Cu2InAlSe4 in I-4 (at 300 K) was studied in DFT-r2SCAN, where its lattice thermal conductivity equals 5.1 W m⁻¹ K⁻¹, its κ_L (isotopically pure) equals 5.1 W m⁻¹ K⁻¹, its lattice contribution to the thermal conductivity with 100 nm grains equals 2.1 W m⁻¹ K⁻¹, its thermal diffusivity due to phonons equals 3.0 mm²/s, its constant-volume heat capacity equals 1.69 MJ/(m³ K) and its anharmonic phonon linewidth as a percentage of phonon frequency (weighted by heat capacity) equals 2.4.
BaNi₂(AsO₄)₂ in #148 (temp. 600 K) was studied in r2SCAN+U, where its lattice thermal conductivity equals 2.0 W m⁻¹ K⁻¹, its κ_L (isotopically pure) equals 2.0 W m⁻¹ K⁻¹, its lattice contribution to the thermal conductivity with 100 nm grains equals 1.8 W m⁻¹ K⁻¹, its thermal diffusivity due to phonons equals 0.68 mm²/s, its constant-volume heat capacity equals 2.93 MJ/(m³ K) and its anharmonic phonon linewidth as a percentage of phonon frequency (weighted by heat capacity) equals 4.5.
Within r2SCAN+U, Ni₃PtO₂(BO₃)₂ in #12 (temp. 300 K) is found to have a lattice thermal conductivity of 23 W m⁻¹ K⁻¹, a κ_L (isotopically pure) of 23 W m⁻¹ K⁻¹, a lattice contribution to the thermal conductivity with 100 nm grains of 12 W m⁻¹ K⁻¹, a thermal diffusivity due to phonons of 8.0 mm²/s, a constant-volume heat capacity of 2.85 MJ/(m³ K) and an anharmonic phonon linewidth as a percentage of phonon frequency (weighted by heat capacity) of 0.93.
Within r2SCAN+rVV10, BaSr₄Te₅ (barium strontium telluride) in #139 (temp. 300 K) is found to have a lattice thermal conductivity of 7.0 W m⁻¹ K⁻¹, a κ_L (isotopically pure) of 7.1 W m⁻¹ K⁻¹, a lattice contribution to the thermal conductivity with 100 nm grains of 4.7 W m⁻¹ K⁻¹, a thermal diffusivity due to phonons of 6.6 mm²/s, a constant-volume heat capacity of 1.06 MJ/(m³ K) and an anharmonic phonon linewidth as a percentage of phonon frequency (weighted by heat capacity) of 0.96.
Within DFT-r2SCAN, La₆RhO₁₂ (lanthanum rhodium oxide) in #148 (temp. 300 K) is found to have a κ_ph ∥ a of 3.3 W m⁻¹ K⁻¹, a κ_lat (b axis) of 3.3 W m⁻¹ K⁻¹ and a lattice thermal conductivity κ_l in the c direction of 4.2 W m⁻¹ K⁻¹.
Within DFT-r2SCAN, Ca₂GaAlO₅ (calcium gallium aluminum oxide) in #46 (temp. 300 K) is found to have a lattice thermal conductivity of 5.5 W m⁻¹ K⁻¹, a κ_L (isotopically pure) of 5.5 W m⁻¹ K⁻¹, a lattice contribution to the thermal conductivity with 100 nm grains of 3.9 W m⁻¹ K⁻¹, a thermal diffusivity due to phonons of 2.0 mm²/s, a constant-volume heat capacity of 2.72 MJ/(m³ K) and an anharmonic phonon linewidth as a percentage of phonon frequency (weighted by heat capacity) of 3.0.
Within r2SCAN+U, Li₂MnO₂ (lithium manganese oxide) in #164 (temp. 300 K) is found to have a κ_ph ∥ a of 8.0 W m⁻¹ K⁻¹, a κ_lat (b axis) of 8.0 W m⁻¹ K⁻¹ and a lattice thermal conductivity κ_l in the c direction of 5.8 W m⁻¹ K⁻¹.
Within r2SCAN+rVV10, Cs₄USe₅ (cesium uranium selenide) in #79 (temp. 300 K) is found to have a lattice thermal conductivity of 0.55 W m⁻¹ K⁻¹, a κ_L (isotopically pure) of 0.56 W m⁻¹ K⁻¹, a lattice contribution to the thermal conductivity with 100 nm grains of 0.45 W m⁻¹ K⁻¹, a thermal diffusivity due to phonons of 0.54 mm²/s, a constant-volume heat capacity of 1.02 MJ/(m³ K) and an anharmonic phonon linewidth as a percentage of phonon frequency (weighted by heat capacity) of 4.3.
Na₃BeAlSi₂O₈ in #18 (temp. 300 K) was studied in DFT-r2SCAN, where its lattice thermal conductivity equals 4.0 W m⁻¹ K⁻¹, its κ_L (isotopically pure) equals 4.0 W m⁻¹ K⁻¹, its lattice contribution to the thermal conductivity with 100 nm grains equals 2.8 W m⁻¹ K⁻¹, its thermal diffusivity due to phonons equals 1.7 mm²/s, its constant-volume heat capacity equals 2.33 MJ/(m³ K) and its anharmonic phonon linewidth as a percentage of phonon frequency (weighted by heat capacity) equals 2.6.
As measured, CuInSe2 (I-42d) has a thermal conductivity of 3.7 W/(m K) (298 K) and a thermal conductivity of 0.086 W/(cm K) (273 K). CuInSe₂ (copper indium diselenide) in #156 (temp. 300 K) was studied in r2SCAN+rVV10, where its κ_ph ∥ a equals 5.0 W m⁻¹ K⁻¹, its κ_lat (b axis) equals 5.0 W m⁻¹ K⁻¹ and its lattice thermal conductivity κ_l in the c direction equals 2.6 W m⁻¹ K⁻¹.
huntite-type neodymium ferroborate (temp. 600 K) was studied in r2SCAN+U, where its κ_ph ∥ a equals 2.2 W m⁻¹ K⁻¹, its κ_lat (b axis) equals 2.2 W m⁻¹ K⁻¹ and its lattice thermal conductivity κ_l in the c direction equals 1.9 W m⁻¹ K⁻¹.
Within DFT-r2SCAN, intermetallic CaMgSn in #129 (temp. 600 K) is found to have a κ_ph ∥ a of 2.3 W m⁻¹ K⁻¹, a κ_lat (b axis) of 2.3 W m⁻¹ K⁻¹ and a lattice thermal conductivity κ_l in the c direction of 1.8 W m⁻¹ K⁻¹.
Within DFT-r2SCAN, La₂TeO₆ (lanthanum orthotellurate) in #19 (temp. 300 K) is found to have a lattice thermal conductivity of 3.0 W m⁻¹ K⁻¹, a κ_L (isotopically pure) of 3.0 W m⁻¹ K⁻¹, a lattice contribution to the thermal conductivity with 100 nm grains of 2.0 W m⁻¹ K⁻¹, a thermal diffusivity due to phonons of 1.4 mm²/s, a constant-volume heat capacity of 2.15 MJ/(m³ K) and an anharmonic phonon linewidth as a percentage of phonon frequency (weighted by heat capacity) of 1.8.
hexagonal zinc sulfide (temp. 600 K) was studied in DFT-r2SCAN, where its lattice thermal conductivity equals 15 W m⁻¹ K⁻¹, its κ_L (isotopically pure) equals 15 W m⁻¹ K⁻¹, its lattice contribution to the thermal conductivity with 100 nm grains equals 6.5 W m⁻¹ K⁻¹, its thermal diffusivity due to phonons equals 7.1 mm²/s, its constant-volume heat capacity equals 2.06 MJ/(m³ K) and its anharmonic phonon linewidth as a percentage of phonon frequency (weighted by heat capacity) equals 4.1.
Within DFT-r2SCAN, Ba₂AgTeO₆ in #87 (temp. 300 K) is found to have a lattice thermal conductivity of 2.5 W m⁻¹ K⁻¹, a κ_L (isotopically pure) of 2.5 W m⁻¹ K⁻¹, a lattice contribution to the thermal conductivity with 100 nm grains of 2.0 W m⁻¹ K⁻¹, a thermal diffusivity due to phonons of 1.1 mm²/s, a constant-volume heat capacity of 2.34 MJ/(m³ K) and an anharmonic phonon linewidth as a percentage of phonon frequency (weighted by heat capacity) of 4.1.
CaMgP₂O₇ (calcium magnesium pyrophosphate) in #2 (temp. 600 K) was studied in DFT-r2SCAN, where its lattice thermal conductivity equals 1.6 W m⁻¹ K⁻¹, its κ_L (isotopically pure) equals 1.6 W m⁻¹ K⁻¹, its lattice contribution to the thermal conductivity with 100 nm grains equals 1.5 W m⁻¹ K⁻¹, its thermal diffusivity due to phonons equals 0.52 mm²/s, its constant-volume heat capacity equals 3.11 MJ/(m³ K) and its anharmonic phonon linewidth as a percentage of phonon frequency (weighted by heat capacity) equals 6.5.
Within r2SCAN+U, CsTiF4 in P4/nmm (at 300 K) is found to have a κ_ph ∥ a of 1.6 W m⁻¹ K⁻¹, a κ_lat (b axis) of 1.6 W m⁻¹ K⁻¹ and a lattice thermal conductivity κ_l in the c direction of 0.65 W m⁻¹ K⁻¹.
Within DFT-r2SCAN, Ca₂P₂Se₆ in #14 (temp. 600 K) is found to have a lattice thermal conductivity of 0.54 W m⁻¹ K⁻¹, a κ_L (isotopically pure) of 0.54 W m⁻¹ K⁻¹, a lattice contribution to the thermal conductivity with 100 nm grains of 0.49 W m⁻¹ K⁻¹, a thermal diffusivity due to phonons of 0.34 mm²/s, a constant-volume heat capacity of 1.60 MJ/(m³ K) and an anharmonic phonon linewidth as a percentage of phonon frequency (weighted by heat capacity) of 7.1.
CaLaPS in #160 (temp. 300 K) was studied in r2SCAN+rVV10, where its lattice thermal conductivity equals 7.0 W m⁻¹ K⁻¹, its κ_L (isotopically pure) equals 7.1 W m⁻¹ K⁻¹, its lattice contribution to the thermal conductivity with 100 nm grains equals 4.6 W m⁻¹ K⁻¹, its thermal diffusivity due to phonons equals 4.6 mm²/s, its constant-volume heat capacity equals 1.51 MJ/(m³ K) and its anharmonic phonon linewidth as a percentage of phonon frequency (weighted by heat capacity) equals 1.0.
AlVO₄ (aluminum vanadate) in #12 (temp. 600 K) was studied in DFT-r2SCAN, where its κ_ph ∥ a equals 6.5 W m⁻¹ K⁻¹, its κ_lat (b axis) equals 9.6 W m⁻¹ K⁻¹ and its lattice thermal conductivity κ_l in the c direction equals 5.5 W m⁻¹ K⁻¹.
Within DFT-r2SCAN, Ca3FeN3 in P63/m (at 600 K) is found to have a lattice thermal conductivity of 3.1 W m⁻¹ K⁻¹, a κ_L (isotopically pure) of 3.1 W m⁻¹ K⁻¹, a lattice contribution to the thermal conductivity with 100 nm grains of 2.4 W m⁻¹ K⁻¹, a thermal diffusivity due to phonons of 1.3 mm²/s, a constant-volume heat capacity of 2.49 MJ/(m³ K) and an anharmonic phonon linewidth as a percentage of phonon frequency (weighted by heat capacity) of 4.8.
Bi₂W₃O₁₀(TeO₃)₂ in #15 (temp. 300 K) was studied in DFT-r2SCAN, where its lattice thermal conductivity equals 1.2 W m⁻¹ K⁻¹, its κ_L (isotopically pure) equals 1.2 W m⁻¹ K⁻¹, its lattice contribution to the thermal conductivity with 100 nm grains equals 1.1 W m⁻¹ K⁻¹, its thermal diffusivity due to phonons equals 0.52 mm²/s, its constant-volume heat capacity equals 2.28 MJ/(m³ K) and its anharmonic phonon linewidth as a percentage of phonon frequency (weighted by heat capacity) equals 3.1.
intermetallic CaMnSn in #129 (temp. 600 K) was studied in DFT-r2SCAN, where its κ_ph ∥ a equals 2.4 W m⁻¹ K⁻¹, its κ_lat (b axis) equals 2.4 W m⁻¹ K⁻¹ and its lattice thermal conductivity κ_l in the c direction equals 1.6 W m⁻¹ K⁻¹.
gadolinite-(Y) (Y₂Be₂FeSi₂O₁₀) (temp. 300 K) was studied in r2SCAN+U, where its lattice thermal conductivity equals 6.2 W m⁻¹ K⁻¹, its κ_L (isotopically pure) equals 6.2 W m⁻¹ K⁻¹, its lattice contribution to the thermal conductivity with 100 nm grains equals 4.3 W m⁻¹ K⁻¹, its thermal diffusivity due to phonons equals 2.4 mm²/s, its constant-volume heat capacity equals 2.61 MJ/(m³ K) and its anharmonic phonon linewidth as a percentage of phonon frequency (weighted by heat capacity) equals 1.5.
olivine NaYGeO₄ (temp. 300 K) was studied in DFT-r2SCAN, where its lattice thermal conductivity equals 5.0 W m⁻¹ K⁻¹, its κ_L (isotopically pure) equals 5.1 W m⁻¹ K⁻¹, its lattice contribution to the thermal conductivity with 100 nm grains equals 3.6 W m⁻¹ K⁻¹, its thermal diffusivity due to phonons equals 2.2 mm²/s, its constant-volume heat capacity equals 2.32 MJ/(m³ K) and its anharmonic phonon linewidth as a percentage of phonon frequency (weighted by heat capacity) equals 2.0.
AgInSnTe4 in I-4 (at 300 K) was studied in r2SCAN+rVV10, where its lattice thermal conductivity equals 2.0 W m⁻¹ K⁻¹, its κ_L (isotopically pure) equals 2.0 W m⁻¹ K⁻¹, its lattice contribution to the thermal conductivity with 100 nm grains equals 1.3 W m⁻¹ K⁻¹, its thermal diffusivity due to phonons equals 1.7 mm²/s, its constant-volume heat capacity equals 1.18 MJ/(m³ K) and its anharmonic phonon linewidth as a percentage of phonon frequency (weighted by heat capacity) equals 1.5.
Within r2SCAN+rVV10, KBa₄Sb₃O in #140 (temp. 600 K) is found to have a κ_ph ∥ a of 0.63 W m⁻¹ K⁻¹, a κ_lat (b axis) of 0.63 W m⁻¹ K⁻¹ and a lattice thermal conductivity κ_l in the c direction of 0.73 W m⁻¹ K⁻¹.
Within DFT-r2SCAN, Cs₈Ta₆O₁₉ (cesium hexatantalate) in #87 (temp. 300 K) is found to have a κ_ph ∥ a of 0.51 W m⁻¹ K⁻¹, a κ_lat (b axis) of 0.51 W m⁻¹ K⁻¹ and a lattice thermal conductivity κ_l in the c direction of 0.50 W m⁻¹ K⁻¹.
Ba₃Sr₂Si₂N₆ in #15 (temp. 600 K) was studied in DFT-r2SCAN, where its lattice thermal conductivity equals 1.2 W m⁻¹ K⁻¹, its κ_L (isotopically pure) equals 1.2 W m⁻¹ K⁻¹, its lattice contribution to the thermal conductivity with 100 nm grains equals 1.1 W m⁻¹ K⁻¹, its thermal diffusivity due to phonons equals 0.58 mm²/s, its constant-volume heat capacity equals 2.11 MJ/(m³ K) and its anharmonic phonon linewidth as a percentage of phonon frequency (weighted by heat capacity) equals 3.9.
Within r2SCAN+rVV10, LiBaSb (lithium barium antimonide) in #194 (temp. 300 K) is found to have a lattice thermal conductivity of 3.7 W m⁻¹ K⁻¹, a κ_L (isotopically pure) of 3.9 W m⁻¹ K⁻¹, a lattice contribution to the thermal conductivity with 100 nm grains of 2.8 W m⁻¹ K⁻¹, a thermal diffusivity due to phonons of 3.0 mm²/s, a constant-volume heat capacity of 1.23 MJ/(m³ K) and an anharmonic phonon linewidth as a percentage of phonon frequency (weighted by heat capacity) of 0.77.
Within DFT-r2SCAN, PdAs₂ (palladium diarsenide) in #15 (temp. 600 K) is found to have a κ_ph ∥ a of 7.2 W m⁻¹ K⁻¹, a κ_lat (b axis) of 11 W m⁻¹ K⁻¹ and a lattice thermal conductivity κ_l in the c direction of 13 W m⁻¹ K⁻¹.
BaZn₂Si₂O₇ in #63 (temp. 600 K) was studied in DFT-r2SCAN, where its lattice thermal conductivity equals 1.6 W m⁻¹ K⁻¹, its κ_L (isotopically pure) equals 1.6 W m⁻¹ K⁻¹, its lattice contribution to the thermal conductivity with 100 nm grains equals 1.4 W m⁻¹ K⁻¹, its thermal diffusivity due to phonons equals 0.60 mm²/s, its constant-volume heat capacity equals 2.63 MJ/(m³ K) and its anharmonic phonon linewidth as a percentage of phonon frequency (weighted by heat capacity) equals 5.2.